Computed values

rock-salt BaS (space group Fm-3m), at 3 GPa by PBEsol0 -> calculated E_g^dir 3.659 eV [measured: BaS (NaCl type, Fm-3m) at ambient pressure: smallest direct gap = 3.94 eV (single crystal, 2 K, direct gap at X point)]
Hf2N2ClBr (space group R3m, #160) by PET-OMat-S+D3(BJ) (machine-learned potential) -> V/N 17.5 Å³ per atom
Te2SO7 (space group Pmn2_1, #31) by DFT (r2SCAN) -> enthalpy of formation -1.18 eV per atom
ZrSnN2 (space group R-3m, #166) by DFT (r2SCAN) -> calculated bandgap energy 0.09 eV